{"formula": "Cu5Pt6Ti", "sg": "Cmmm, No. 65", "xc": "r2SCAN meta-GGA", "magnetic moment [μB per formula unit]": 0.00}